Calculated properties

With r2SCAN+SOC, we obtain for WMnPd6 (No. 123) a magnetic anisotropy energy density of -0.67 MJ/m³, a magnetic anisotropy energy (MAE) of -0.50 meV per magnetic atom and a spin-only magnetisation of 0.50 T. Calculations on BiFe(AsO4)2 (I-4m2) with r2SCAN+SOC yield a magnetic anisotropy energy density of 0.044 MJ/m³ and a magnetic anisotropy energy (MAE) of 0.042 meV per magnetic atom. Calculations on NaScVCl6 (No. 163) with r2SCAN+SOC yield a magnetic anisotropy energy density of 0.0076 MJ/m³, a magnetic anisotropy energy (MAE) of 0.010 meV per magnetic atom and a spin-only magnetisation of 0.16 T. With r2SCAN+SOC, we obtain for Co2Pt9Zn (P4/mmm) a magnetic anisotropy energy density of -0.44 MJ/m³, a magnetic anisotropy energy (MAE) of -0.24 meV per magnetic atom and a spin-only magnetisation of 0.40 T. With r2SCAN+SOC, we obtain for Sc2MnZnC (No. 123) a magnetic anisotropy energy density of -0.51 MJ/m³ and a magnetic anisotropy energy (MAE) of -0.25 meV per magnetic atom. Calculations on VPd6In (No. 123) with r2SCAN+SOC yield a magnetic anisotropy energy density of -0.075 MJ/m³ and a magnetic anisotropy energy (MAE) of -0.057 meV per magnetic atom. With r2SCAN+SOC, we obtain for FeNi7Pd2 (No. 10) a magnetic anisotropy energy density of 0.83 MJ/m³, a magnetic anisotropy energy (MAE) of 0.075 meV per magnetic atom, a magnetic anisotropy field HK of 2.4 T, a magnetic hardness parameter κ of 1.18, a theoretical maximum energy product of 149 kJ/m³ and a spin-only magnetisation of 0.86 T. With r2SCAN+SOC, we obtain for Fe2Pd9Zn (P4/mmm) a magnetic anisotropy energy density of -0.44 MJ/m³, a magnetic anisotropy energy (MAE) of -0.24 meV per magnetic atom and a spin-only magnetisation of 0.62 T. With r2SCAN+SOC, we obtain for V3Cr2Rh (No. 123) a magnetic anisotropy energy density of -0.23 MJ/m³ and a magnetic anisotropy energy (MAE) of -0.022 meV per magnetic atom. Calculations on V2Te3 (No. 12) with r2SCAN+SOC yield a magnetic anisotropy energy density of 1.33 MJ/m³ and a magnetic anisotropy energy (MAE) of 0.50 meV per magnetic atom. Calculations on Sc2CoRh (No. 123) with r2SCAN+SOC yield a magnetic anisotropy energy density of 0.82 MJ/m³ and a magnetic anisotropy energy (MAE) of 0.33 meV per magnetic atom. With r2SCAN+SOC, we obtain for CrPd2Pt9 (No. 123) a magnetic anisotropy energy density of -1.71 MJ/m³ and a magnetic anisotropy energy (MAE) of -1.9 meV per magnetic atom. With r2SCAN+SOC, we obtain for Mn(HSO4)2 (No. 14) a magnetic anisotropy energy density of 0.032 MJ/m³ and a magnetic anisotropy energy (MAE) of 0.031 meV per magnetic atom. Calculations on FeCo6Zn (No. 187) with r2SCAN+SOC yield a magnetic anisotropy energy density of 1.84 MJ/m³, a magnetic anisotropy energy (MAE) of 0.15 meV per magnetic atom, a magnetic anisotropy field HK of 2.7 T, a magnetic hardness parameter κ of 0.88, a theoretical maximum energy product of 592 kJ/m³ and a spin-only magnetisation of 1.73 T. Calculations on LaCrTeO6 (No. 163) with r2SCAN+SOC yield a magnetic anisotropy energy density of 0.056 MJ/m³ and a magnetic anisotropy energy (MAE) of 0.042 meV per magnetic atom. Calculations on Ba2InF8 (No. 2) with r2SCAN+SOC yield a magnetic anisotropy energy density of 0.018 MJ/m³, a magnetic anisotropy energy (MAE) of 0.0096 meV per magnetic atom and a spin-only magnetisation of 0.07 T. Calculations on YWFe6Co5 (No. 44) with r2SCAN+SOC yield a magnetic anisotropy energy density of 0.89 MJ/m³, a magnetic anisotropy energy (MAE) of 0.086 meV per magnetic atom, a magnetic anisotropy field HK of 1.4 T, a magnetic hardness parameter κ of 0.66, a theoretical maximum energy product of 512 kJ/m³ and a spin-only magnetisation of 1.60 T. Calculations on C2H14Mn2N2O10P2 (No. 1) with r2SCAN+SOC yield a magnetic anisotropy energy density of 0.025 MJ/m³ and a magnetic anisotropy energy (MAE) of 0.021 meV per magnetic atom. With r2SCAN+SOC, we obtain for WMnRh6 (P4/mmm) a magnetic anisotropy energy density of 1.36 MJ/m³, a magnetic anisotropy energy (MAE) of 0.94 meV per magnetic atom, a magnetic anisotropy field HK of 8.7 T, a magnetic hardness parameter κ of 3.31, a theoretical maximum energy product of 31 kJ/m³ and a spin-only magnetisation of 0.39 T. With r2SCAN+SOC, we obtain for VCoIr (No. 194) a magnetic anisotropy energy density of 14.8 MJ/m³ and a magnetic anisotropy energy (MAE) of 1.7 meV per magnetic atom. With r2SCAN+SOC, we obtain for VAlAsO (No. 129) a magnetic anisotropy energy density of -0.15 MJ/m³ and a magnetic anisotropy energy (MAE) of -0.053 meV per magnetic atom. With r2SCAN+SOC, we obtain for TiSiTe3 (No. 148) a magnetic anisotropy energy density of 0.061 MJ/m³ and a magnetic anisotropy energy (MAE) of 0.054 meV per magnetic atom. Calculations on Co3Ni4Ir2 (No. 12) with r2SCAN+SOC yield a magnetic anisotropy energy density of 6.72 MJ/m³, a magnetic anisotropy energy (MAE) of 0.63 meV per magnetic atom, a magnetic anisotropy field HK of 14 T, a magnetic hardness parameter κ of 2.41, a theoretical maximum energy product of 289 kJ/m³ and a spin-only magnetisation of 1.21 T. With r2SCAN+SOC, we obtain for Nb2FeP (No. 11) a magnetic anisotropy energy density of 0.32 MJ/m³ and a magnetic anisotropy energy (MAE) of 0.12 meV per magnetic atom.